First-principles data

r²SCAN+rVV10 shifted to the HSE06 gap run on C12H12Cl4N2O4 (C2/c, monoclinic) finished: absorption threshold for vertical transitions at α = 1 μm⁻¹ = 5.04 eV, computed E_onset − E_g = 0.03 eV, absorption threshold for vertical transitions at α = 10 μm⁻¹ = 5.06 eV, direct absorption coefficient at 589 nm = 0.00 per μm, ideal solar cell efficiency for a 0.5 μm thick absorber with direct absorption only = 0.0 %
r²SCAN+U shifted to the HSE06 gap run on norbergite-type Fe3BO6 finished: absorption threshold for vertical transitions at α = 1 μm⁻¹ = 3.44 eV, computed E_onset − E_g = 0.30 eV, absorption threshold for vertical transitions at α = 10 μm⁻¹ = 3.69 eV, direct absorption coefficient at 589 nm = 0.00 per μm, ideal solar cell efficiency for a 0.5 μm thick absorber with direct absorption only = 1.6 %